First-principles data

Q: What does DFT (r2SCAN) give for Ni<sub>12</sub>AlGe<sub>3</sub> (P4/mmm)?
A: The energy above hull (E<sub>hull</sub>) is 0.0 meV atom⁻¹, the crystal binding energy relative to isolated atoms is 4.73 eV atom⁻¹, the density of states at the Fermi level is 0.55 per eV per atom, the bare Sommerfeld coefficient is 20.8 mJ/(mol K²) and the density ρ is 8.95 g cm⁻³.

Q: What does DFT (r2SCAN) give for ScZr2TiO (P4/mmm)?
A: The energy above hull (E<sub>hull</sub>) is 92 meV atom⁻¹, the crystal binding energy relative to isolated atoms is 5.79 eV atom⁻¹, the density of states at the Fermi level is 0.60 per eV per atom, the bare Sommerfeld coefficient is 7.05 mJ/(mol K²) and the density ρ is 5.44 g cm⁻³.

Q: What does DFT (r2SCAN) give for Rh2CuIn (P4/mmm)?
A: The energy above hull (E<sub>hull</sub>) is 75 meV atom⁻¹, the crystal binding energy relative to isolated atoms is 4.49 eV atom⁻¹, the density of states at the Fermi level is 0.80 per eV per atom, the bare Sommerfeld coefficient is 7.60 mJ/(mol K²) and the density ρ is 10.94 g cm⁻³.

Q: What does DFT (r2SCAN) give for NbCo<sub>2</sub>Pt (P4/mmm)?
A: The energy above hull (E<sub>hull</sub>) is 73 meV atom⁻¹, the crystal binding energy relative to isolated atoms is 5.67 eV atom⁻¹, the density of states at the Fermi level is 0.28 per eV per atom, the bare Sommerfeld coefficient is 2.64 mJ/(mol K²), the density ρ is 12.79 g cm⁻³ and the spin-orbit-corrected formation energy per atom is -0.282 eV atom⁻¹.

Task: estimate the DFT (r2SCAN) result for Ni<sub>8</sub>Ga (I4/mmm).
Answer: energy above hull (E<sub>hull</sub>) 25 meV atom⁻¹, crystal binding energy relative to isolated atoms 4.55 eV atom⁻¹, density of states at the Fermi level 0.91 per eV per atom, bare Sommerfeld coefficient 19.26 mJ/(mol K²) and density ρ 9.26 g cm⁻³

Q: What does DFT (r2SCAN) give for Sc<sub>2</sub>TiSnC (P4/mmm)?
A: The energy above hull (E<sub>hull</sub>) is 58 meV atom⁻¹, the crystal binding energy relative to isolated atoms is 5.52 eV atom⁻¹, the density of states at the Fermi level is 0.50 per eV per atom, the bare Sommerfeld coefficient is 5.90 mJ/(mol K²), the density ρ is 5.11 g cm⁻³ and the spin-orbit-corrected formation energy per atom is -0.798 eV atom⁻¹.

Q: What does DFT (r2SCAN) give for AgZn<sub>4</sub>Al<sub>5</sub> (C2/m)?
A: The energy above hull (E<sub>hull</sub>) is 63 meV atom⁻¹, the crystal binding energy relative to isolated atoms is 2.63 eV atom⁻¹, the density of states at the Fermi level is 0.31 per eV per atom, the bare Sommerfeld coefficient is 7.3 mJ/(mol K²) and the density ρ is 5.37 g cm⁻³.

Task: estimate the DFT (r2SCAN) result for Fe<sub>2</sub>Rh<sub>4</sub>InGa (P4/mmm).
Answer: energy above hull (E<sub>hull</sub>) 6 meV atom⁻¹, crystal binding energy relative to isolated atoms 5.00 eV atom⁻¹, density of states at the Fermi level 0.41 per eV per atom, bare Sommerfeld coefficient 7.84 mJ/(mol K²) and density ρ 10.37 g cm⁻³